Calculated properties

* V₆Rh₅Ir (C2/m, no. 12): r2SCAN B_0 239 GPa
* CsNaTl2Br8 (I-4): r²SCAN+rVV10 magnitude of the Na quadrupole coupling constant 0.613 MHz, max. NQR freq. (Na) 0.307 MHz
* amorphous Si–As–Te–Se (23 at.% Si, 11 at.% As, 8 at.% Te and 58 at.% Se): r²SCAN+rVV10 (remark: a learned potential made the glass) density (d) 3.674 g/cc, Young modulus 11.429 GPa, average CN 2.573, average distance between bonded atoms 2.353 Å, E_form -0.278 eV atom⁻¹
* Pb₂Si₃Ge₅ (R3m, no. 160): SCAN+rVV10 density of electronic states g(E) within roughly 0.2 eV on either side of the Fermi level 0.121 states/eV per atom
* Ti₃InGa₂ (P4/mmm, no. 123): r2SCAN bare plasma frequency ω_pl 4.23 eV, √⟨v_F²⟩ 4.37 ×10⁵ m/s, product of resistivity and mean free path 12.5 ×10⁻¹⁶ Ω m², ħω_p,min 2.44 eV, maximum plasma frequency 4.89 eV, resistivity scaling figure of merit ρλ for the best axis 9.25 ×10⁻¹⁶ Ω m²
* Ge₇C (Pm, no. 6): HSE06 lowest ω_opt(Γ) (< 0 if imaginary) 55.87 cm^-1
* LaAlO3 (R-3c), Mn migration by the interstitial mechanism, rhombohedral, charge +2, unpaired electrons: 3: r2SCAN 3D migration barrier 2.48 eV
* spinel Y₂MgS₄: r2SCAN elastic modulus c11 92.7 GPa, elastic modulus c12 53.5 GPa, elastic modulus c44 32.8 GPa
* SrZnOTe (P6₃mc, no. 186): r2SCAN piezoelectric stress coefficient e_33 maximized over crystal orientation 0.38 C/m², longitudinal d_max 6.5 pC/N, maximum shear piezoelectric coefficient d 15.4 pC/N, magnitude of the piezoelectric charge constant under hydrostatic pressure 2.8 pC/N, highest longitudinal piezoelectric coefficient g 64.2 mV m/N, max. coupling kt² 1.7 %
* Ba₂CrO₄ (P2₁/c, no. 14): r²SCAN+U pressure coefficient of the band gap dE_g/dP -30.9 meV/GPa, calculated dE_g/d ln V 1.92 eV, calculated hydrostatic deformation potential of the lowest direct gap (dE/d ln V) 1.80 eV, logarithmic derivative of the magnetic moment with respect to volume 0.07, modulus of hydrostatic compression 62.1 GPa
* rocksalt NdS: r2SCAN average QTAIM atomic volume of Nd 20.3 Å^3, average QTAIM atomic volume of S 27.4 Å^3
* β-BaMo₂TeO₉: r2SCAN average vibrational frequency of the barium atoms 81 cm^-1, average vibrational frequency of the molybdenum atoms 271 cm^-1, average vibrational frequency of the tellurium atoms 177 cm^-1, average vibrational frequency of the oxygen atoms 439 cm^-1
* Hf2GeAs (P4/mmm): r2SCAN DOS(E_F) (with SOC) 0.36 per eV per atom
* U₂Ta₆O₁₉ (Cmcm, no. 63): r²SCAN+U average QTAIM atomic volume of U 16.7 Å^3, average QTAIM atomic volume of Ta 9.0 Å^3, average QTAIM atomic volume of O 13.5 Å^3
* Na₂InPuF₈ (Pmmm, no. 47): r2SCAN CBM effective mass 10.00 m_e
* SrHI (P4/nmm), holes: HSE06 + SOC thermoelectric power (TEP) at 300 K with doping of 1e+18 per cubic centimetre 454 uV/K, thermoelectric power (TEP) at 300 K with doping of 1e+19 per cubic centimetre 260 uV/K, thermoelectric power (TEP) at 300 K with doping of 1e+20 per cubic centimetre 99 uV/K, thermoelectric power (TEP) at 300 K with doping of 1e+21 per cubic centimetre 31 uV/K
* K6MnS4 (P63mc): r²SCAN+rVV10 B/G ratio 2.07, longitudinal speed of sound 4.42 km s⁻¹, transverse elastic wave velocity v_t 2.39 km s⁻¹, mean sound speed 2.67 km s⁻¹, Θ_D 260 K, minimal lattice thermal conductivity (k_min) 0.55 W m-1 K-1
* Cu5Si (P-62m): r2SCAN formation energy from the elements -0.05 eV atom⁻¹
* Cs₂SO₄ (Pnma, no. 62): r2SCAN energy above the convex hull 0.0 meV/atom, cohesive energy 4.28 eV atom⁻¹, theoretical density 4.23 g/cc; vs experiment: density 4.2523 g/cm³ (orthorhombic, single crystal, 273 K)
* LaRhSi₂ (Cmcm, no. 63): r2SCAN number of 3p electrons per silicon atom in filled states 2.8, mean energy of the filled silicon 3p states measured from the Fermi level -3.20 eV
* TiNb₂Sn (F4̄3m, no. 216), (110) surface, 7.0 Å thick film: WC (remark: doubtful: it includes the strain energy of another functional's geometry) γ_surf 1.99 J m⁻²
* Cu₃Ag (P2₁/m, no. 11): r2SCAN bare plasma frequency ω_pl 8.51 eV, √⟨v_F²⟩ 11.3 ×10⁵ m/s, product of resistivity and mean free path 7.88 ×10⁻¹⁶ Ω m², ħω_p,min 8.33 eV, maximum plasma frequency 8.72 eV, resistivity scaling figure of merit ρλ for the best axis 7.56 ×10⁻¹⁶ Ω m²
* SrInBi (Pnma, no. 62): r²SCAN+rVV10 formation energy from the elements -0.72 eV atom⁻¹
* AgCu₂VSe₄ (P4̄2m, no. 111): r²SCAN + SOC (remark: The undoped crystal's own electrons and holes change the coefficient by 10 μV/K or more up to 10¹⁹ per cm³ at 900 K, and the second set's often at heavier doping and lower temperature too. Those values hang on the gap, and on giving electrons and holes the same relaxation time. r2SCAN usually makes a gap too narrow. HSE06 gives these bands a gap of 1.59 eV) electrical conductivity per relaxation time σ/τ of the undoped material at 600 K 0.0033 ×10¹⁸ per Ω m s, electrical conductivity per relaxation time σ/τ of the undoped material at 900 K 0.098 ×10¹⁸ per Ω m s